First-principles data

compound & symmetry & case & theory & remark & result \\
\hline
Sc₃SnO & Pm3̄m & - & DFT-r2SCAN & - & N(E) within ~0.2 eV of EF 0.954 states/eV per atom; direction-averaged Drude plasma frequency 4.234 eV; bulk resistivity × MFP, directional mean 9.677 10⁻¹⁶ Ω m² \\
V₄FeW₃ & Im3̄m & +5.4% shear deformation between [110] and [001] & DFT-r2SCAN & - & average nearest-neighbor distance ⟨dNN⟩ 2.549 Å; shortest V nearest-neighbour distance 2.549 Å; longest V bond length in the first coordination shell 2.682 Å \\
ScRhAl & Pnma & - & DFT-r2SCAN & - & EFG tensor eigenvalue Vzz for Al -1.36 ×10²¹ V/m²; Al-site field-gradient asymmetry parameter 0.81; magnitude of CQ(Al) 4.81 MHz; highest nuclear quadrupole resonance frequency of aluminum 1.31 MHz \\
Y2MgTe4 & Fd-3m & - & r²SCAN+rVV10 & - & ΔE_hull 12 meV/atom; cohesive energy of the solid 4.42 eV atom⁻¹; ρ_calc 4.86 g/cm^3; heat of formation with spin-orbit effects included -1.476 eV atom⁻¹ \\
InGeTe3 & R-3 & (10-14) surface, ending in Te over InTe and Ge & r²SCAN+rVV10 & - & E_surf 0.3 J/m2 \\
ordered MoSe₀.₅S₁.₅ & P3m1 & Se vacancy defect, at the chemical potential limit most favorable to the defect & r²SCAN+rVV10 with HSE06 band edges & - & midgap formation energy 1.48 eV \\
Ba₂Ca₃Bi₄ & P2₁/c & - & r²SCAN shifted to the HSE06 gap+SOC & - & real part of the refractive index at 589 nm with the electric field 29° off the a axis 2.74; refractive index nb at 589 nm 3.45; refractive index at 589 nm at 47° to the c axis 3.43 \\
ScZrN & P6̄m2 & - & PET-MAD-S 1.6 (machine-learned potential) & - & lowest zone-center optical phonon frequency (negative if imaginary) 68.19 1/cm \\
Y₈BSe₄S₃ & R3̄m & - & DFT-r2SCAN & - & interband contribution to ε2 at 3 eV 3.1; interband contribution to ε2 at 5 eV 6.2 \\
Ba₃Pd₈Pt & R3̄m & - & DFT-r2SCAN & - & abs. cross section per particle volume (small sphere in water, 400–700 nm) 15 μm²/μm³; abs. cross section per particle volume (small sphere in water, 700–1350 nm) 5.3 μm²/μm³ \\
K₆H₂I₃Br & C2/m & - & r²SCAN+rVV10 & - & atomic volume 35 Å3/atom \\
LiCd₄Ge₅O₁₄(OH) & P1̄ & - & DFT-r2SCAN & - & Bader partial charge averaged over Li sites 0.91 e; Bader partial charge averaged over Cd sites 1.38 e; Bader partial charge averaged over Ge sites 2.47 e; Bader partial charge averaged over O sites -1.30 e; Bader partial charge averaged over H sites 0.65 e \\
MoSnSSe₃ & P3m1 & - & r²SCAN+rVV10 & - & atomic volume 22 Å3/atom \\
Cs₂NaAl₃F₁₂ & R3̄m & holes in the valence band & HSE06+SOC & The holes are so heavy that they may hop rather than move in bands, which the calculation assumes & maximum PF/τ at 300 K 7.7 ×10¹⁰ W/(m K² s); maximum PF/τ at 600 K 7.7 ×10¹⁰ W/(m K² s); maximum PF/τ at 900 K 8.1 ×10¹⁰ W/(m K² s) \\
Cs₂HgPo & Fm3̄m & - & r²SCAN+rVV10 & - & formation energy per atom -0.8 eV atom⁻¹ \\
LuBi3O4Cl4 & Amm2 & - & r²SCAN+rVV10 & - & Bi 6p orbital occupancy per atom 1.3; band center ε_6p − E_VBM of occupied Bi states -3.47 eV; O 2p orbital occupancy per atom 5.0; band center ε_2p − E_VBM of occupied O states -2.59 eV; Cl 3p orbital occupancy per atom 5.5; band center ε_3p − E_VBM of occupied Cl states -1.76 eV \\
PdIn & Pnma & - & DFT-r2SCAN & - & lowest zone-center optical phonon frequency (negative if imaginary) 65.01 1/cm \\
V₈Pd & I4/mmm & at p = 1.5 GPa & DFT-PBEsol & - & lowest zone-center optical phonon frequency (negative if imaginary) 147.7 1/cm \\
Ba₃GeO₄ & Pmn2₁ & - & r²SCAN+SOC & - & hole-band spin splitting 0.00 meV; magnitude of the conduction-band spin splitting 0.00 meV \\
NaSi10As4 & C2/m & - & DFT-r2SCAN & - & net magnetization 0.0 Bohr magnetons per atom \\
Ba4SrNiBi2 & Pbam & - & DFT-PBEsol & - & formation energy per atom -0.6 eV atom⁻¹ \\
Y₂AgTe & Cmcm & - & r²SCAN+rVV10 & - & bulk modulus B0 68 GPa \\
Ti₂Ru₄Ni₂B & I4/mmm & - & DFT-HSE06 & - & N(E) within ~0.2 eV of EF 0.331 states/eV per atom \\
Pd₂Pt₇CuSb₂ & Cmmm & - & DFT-r2SCAN & - & density of states at the Fermi energy including spin-orbit interaction 0.58 per eV per atom \\
K₂Hf₃O₆(O₂) & P2₁/m & (0 0 1) facet & DFT-r2SCAN & - & surface ionization potential 3.2 eV \\
UCoP₂ & P4/nmm & - & DFT-r2SCAN & - & reflectivity (450 nm) 47 %; reflectivity (550 nm) 51 %; reflectivity (633 nm) 51 %; reflectivity (650 nm) 51 % \\
Li₆Ni₂CuN₃ & P3̄m1 & double counting: fixed, bands: r2scan, kelvin: 600 & r²SCAN+DMFT at 600 K with a fixed double counting & - & relative DMFT spectral weight of the magnetic ions at the poorer gap edge (taken as 0 for no gap or a gap set by a wide band) 0.00 % \\
TaNbPt₂Ga₂ & Pm & - & DFT-r2SCAN & - & atomic volume 18 Å3/atom \\
CuAlAs₂ & P4̄2₁m & - & r²SCANh & - & formation energy per atom -0.2 eV atom⁻¹ \\
Nb2Mo4RuPt & Pmmm & - & PET-OMat-S (machine-learned potential) & - & isotropic shear modulus μ (Hill approximation) 84.25 GPa; isotropic Young's modulus in the Voigt–Reuss–Hill (VRH) scheme 225.8 GPa; Poisson's ratio νH in the Hill approximation 0.340; longitudinal sound velocity vl (polycrystalline) 5.586 km/s; polycrystalline transverse sound velocity 2.751 km/s; Debye characteristic temperature from elastic data 363.9 K \\
Cu2Ga2Te3Se & C2 & (11-1) surface & r²SCAN+rVV10 & - & surface electron affinity at the semilocal level 4.15 eV; surface ionisation potential from a semi-local functional 4.84 eV \\
YNi₄Si & Cmmm & - & DFT-r2SCAN & - & mean onsite force constant of the yttrium atoms 116 N/m; mean onsite force constant of the nickel atoms 147 N/m; mean onsite force constant of the silicon atoms 164 N/m \\